Calculated properties

CdPb<sub>5</sub>S<sub>6</sub> (C2/m) / MACE-MPA-0 (machine-learned potential) / cell volume V (Z = 2) 628.2 Å³ / volume per atom 26.17 Å³
low-temperature phase MnBi (P63/mmc) / r2SCAN+rVV10 / cell volume V (4 atoms) 95.12 Å³
Cu<sub>9</sub>Na<sub>6</sub>O<sub>32</sub>P<sub>8</sub> (P-1) / r2SCAN / cell volume V 627.0 Å³ / number of atoms in the cell 55
PbCl2 (Fm-3m) / PET-OMAD-S (machine-learned potential) / cell volume V 332.1 Å³ / number of formula units Z 4
AlSiTi (Cmcm) / r2SCAN / cell volume V (12 atoms) 178.1 Å³
PtSn<sub>8</sub>Zn<sub>3</sub> (Pm-3m) / LDA / cell volume V (12 atoms) 275.8 Å³
Al<sub>3</sub>InO<sub>6</sub> (Cm) / PBEsol / cell volume V 211.8 Å³ / number of formula units Z 2
S<sub>3</sub>Se<sub>3</sub>Sn<sub>2</sub>Zr (P3m1) / HSE06+D3(BJ) / cell volume V 206.5 Å³ / number of atoms in the cell 9
As<sub>2</sub>Cs<sub>2</sub>P (Fmmm) / vdW-DF3-opt1 / cell volume V 1476 Å³ / number of formula units Z 8
CoTi (Pm-3m) / PBEsol / cell volume V 25.47 Å³ / number of formula units Z 1 / volume per atom 12.73 Å³
AgBGe (P63/mmc) / MACE-MPA-0 (machine-learned potential) (remark: doubtful: it relaxed to a cell whose proportions differ from the given one's by over 8%) / cell volume V (Z = 2) 91.77 Å³ / volume per atom 15.29 Å³
skutterudite LaP<sub>12</sub>Ru<sub>4</sub> / PET-OMAD-S (machine-learned potential) / cell volume V (34 atoms) 518.8 Å³
cuprite cuprous oxide / r2SCAN / cell volume V (Z = 2) 77.52 Å³
GaHfInN<sub>4</sub>Zn (Pm) / PBEsol / cell volume V (8 atoms) 106.8 Å³ / volume per atom 13.35 Å³
LiBaAs (P-6m2) / PBEsol / cell volume V (Z = 1) 78.52 Å³ / volume per atom 26.17 Å³
Hg<sub>5</sub>Li<sub>10</sub>PbSn<sub>4</sub>Te<sub>20</sub> (I222) / r2SCAN+rVV10 / cell volume V 2591 Å³ / number of atoms in the cell 80